Calculated properties

1. triclinic As1 Cs1 P1 S7 V1 in P1: PET-OMat-S (machine-learned potential) transverse speed of sound in a polycrystal 1.551 km/s, elastic Debye temperature 167.9 K
2. hexagonal Cd1 Ge2 Mn3 in P6/mmm: GGA-PBEsol transverse speed of sound in a polycrystal 2.917 km/s, elastic Debye temperature 385.2 K
3. InGaAlSb3 in Cm: GGA-PBEsol transverse speed of sound in a polycrystal 2.258 km/s, elastic Debye temperature 239.2 K
4. orthorhombic As1 In4 N1 P2 in Pmm2: HSE transverse speed of sound in a polycrystal 2.598 km/s, elastic Debye temperature 302.2 K
5. Cu2AlGaCl8 in C2: PET-OMat-S (machine-learned potential) transverse speed of sound in a polycrystal 1.433 km/s, elastic Debye temperature 155.3 K
6. rhombohedral Al5 As2 P3 in R3m: GGA-PBEsol transverse speed of sound in a polycrystal 3.837 km/s, elastic Debye temperature 458.2 K
7. orthorhombic Ag3 Nb1 Se2 Te2 in Cmm2: GGA-PBEsol transverse speed of sound in a polycrystal 1.468 km/s, elastic Debye temperature 157.7 K
8. tetragonal Fe1 Ir4 Mg3 in P4/mmm: HSE transverse speed of sound in a polycrystal 2.707 km/s, elastic Debye temperature 369.7 K
9. CoRhIn2O8 in P-1: MACE-MPA-0 (machine-learned potential) transverse speed of sound in a polycrystal 2.962 km/s, elastic Debye temperature 434.3 K
10. ScIn2AlGaN5 in Cm: GGA-PBEsol transverse speed of sound in a polycrystal 3.364 km/s, elastic Debye temperature 474.4 K
11. tetragonal Al2 Mo1 Nb1 in P4mm: GGA-PBEsol transverse speed of sound in a polycrystal 3.279 km/s, elastic Debye temperature 433.4 K
12. SbSAt in P21/m: DFT-LDA transverse speed of sound in a polycrystal 1.014 km/s, elastic Debye temperature 106.1 K
13. HgZn3S2Se2 in Pmm2: DFT-LDA transverse speed of sound in a polycrystal 2.139 km/s, elastic Debye temperature 256.5 K
14. monoclinic Ag2 Al2 S1 Se3 in C2: PET-OMAD-S (machine-learned potential) transverse speed of sound in a polycrystal 1.831 km/s, elastic Debye temperature 214.8 K
15. In3Ga2Al2Sb7 in I-4m2: HISS transverse speed of sound in a polycrystal 2.453 km/s, elastic Debye temperature 258.2 K
16. tetragonal B4 In1 P1 Sb4 in I-4: GGA-PBEsol transverse speed of sound in a polycrystal 3.378 km/s, elastic Debye temperature 418.3 K